At the r2SCAN meta-GGA level, SrMgScPt2 (I-4m2) (using the SrMgTiPt2 cell parameters) shows a mean distance to the nearest neighbour of 2.769 Å and a mean distance from the Sc site to its 4 nearest neighbours of 2.652 Å. According to r2SCAN meta-GGA, the (100) surface of Pt5Cu4 (I4/mmm) (8.1 Å film) has a mean distance to the nearest neighbour of 2.571 Å, a distance between the film's outermost nuclei of 6.571 Å and a shortest distance between two atoms of 2.542 Å. At the DFT (PBEsol) level, a (10-10)-oriented film of V6Au (thickness ≈ 10 Å, indexed as {541} in the underlying cubic cell, Nb substituted for the outermost V) shows a mean distance to the nearest neighbour of 2.490 Å, a height between the outermost atoms of 9.117 Å and a distance from a replaced site to the nearest atom of the rest of the film of 2.532 Å. According to r2SCAN meta-GGA, aluminium antimonate (P3121) (using the AlAsO4 cell parameters) has a mean distance to the nearest neighbour of 1.764 Å and a mean distance from the Sb site to its 4 nearest neighbours of 1.862 Å. According to r2SCAN meta-GGA, Mn4CuC2As (P-6m2) (using the Mn4AuC2As cell parameters) has a mean distance to the nearest neighbour of 2.174 Å and a mean distance from the Cu site to its 12 nearest neighbours of 2.835 Å. According to r2SCAN meta-GGA, La4Co2ZnCd2 (Pm) ((001) plane strained biaxially by +3%, remaining dimensions unchanged) has a mean distance to the nearest neighbour of 2.805 Å, a shortest distance from Cd to its first shell of neighbours of 3.065 Å and a longest distance from Cd to its first shell of neighbours of 3.567 Å. At the HSE06 hybrid DFT level, the (110) surface of Ga2PSb (I-42d) (8.2 Å film) shows a mean distance to the nearest neighbour of 2.419 Å, a distance between the film's outermost nuclei of 6.782 Å and a shortest distance between two atoms of 2.316 Å. At the r2SCAN meta-GGA level, AuAsO4 (C2/c) (using the AuPO4 cell parameters) shows a mean distance to the nearest neighbour of 1.752 Å and a mean distance from the As site to its 4 nearest neighbours of 1.707 Å. At the r2SCAN meta-GGA level, Sn3CuNi2 (R-3c) (on the lattice of Sn3CuAg2) shows a mean distance to the nearest neighbour of 2.709 Å and a mean distance from the Ni site to its 8 nearest neighbours of 2.783 Å. At the r2SCAN meta-GGA level, Ti4PdAg3 (P4/mmm) (using the Sc4PdAg3 cell parameters) shows a mean distance to the nearest neighbour of 2.910 Å and a mean distance from the Ti site to its first shell of neighbours of 3.045 Å. At the r2SCAN meta-GGA level, the (110) surface of WRu3Si2 (P4/mmm) (8.1 Å film) shows a mean distance to the nearest neighbour of 2.487 Å, a distance between the film's outermost nuclei of 6.293 Å and a shortest distance between two atoms of 2.431 Å. At the HSE06 hybrid DFT level, the (010) surface of YCuO3 (Pbcm) (18.2 Å film) shows a mean distance to the nearest neighbour of 1.902 Å, a distance between the film's outermost nuclei of 16.41 Å and a shortest distance between two atoms of 1.786 Å.